DFT results

Calculations on AgCuGa2Se2Te2 in #5 with r²SCAN+rVV10 yield a volume of the conventional unit cell of 410.4 Å³, a number of atoms in the cell of 16 and a volume per atom of 25.65 Å³. Calculations on Ge2Sr3Zn2 in #12 with r²SCAN yield a volume of the conventional unit cell (Z = 2) of 381.5 Å³. Calculations on CuC2NH2I in #2 with r²SCAN+rVV10 yield a volume of the conventional unit cell (14 atoms) of 206.2 Å³. With HSEsol, we obtain for AsCuMg in #62 a volume of the conventional unit cell (Z = 4) of 191.6 Å³. With r²SCAN, we obtain for O7Sb2Si2 in #227 a volume of the conventional unit cell of 918.4 Å³, a number of atoms in the cell of 88 and a volume per atom of 10.44 Å³. Calculations on Pd2Si4Sr3 in #12 with r²SCAN yield a volume of the conventional unit cell of 420.8 Å³, a number of atoms in the cell of 18 and a volume per atom of 23.38 Å³. Calculations on AlScSr2Te5 in #36 with r²SCAN+rVV10 yield a volume of the conventional unit cell of 1149 Å³, a number of atoms in the cell of 36 and a volume per atom of 31.92 Å³. With GGA-PBEsol, we obtain for tetragonal LaC2 in I4/mmm a volume of the conventional unit cell (6 atoms) of 98.75 Å³.